DFT results

Zr4NiCu (#124) was studied in EAM (force field), where its bulk modulus B equals 118 GPa.
Within r²SCAN+rVV10, CsTa(PO4)2 (#12) is found to have a bulk modulus B of 36 GPa.
Within r²SCAN+U, CoPtSnO6 (#102) is found to have a bulk modulus B of 218 GPa.
CaLaSn2 (#38) was studied in r2SCAN, where its bulk modulus B equals 51 GPa.